compound; space group; method; electron-phonon coupling λ with 0.1 holes per atom in r2SCAN; logarithmic mean energy of the phonons that couple with 0.1 holes per atom in r2SCAN [meV]; superconducting temperature by anisotropic theory with 0.1 holes per atom in r2SCAN [K]; superconducting temperature with 0.1 holes per atom in r2SCAN [K]
Ag2CdGeS4; I-42m; DFT-r2SCAN; 0.44; 9.7; 0.7; 0.6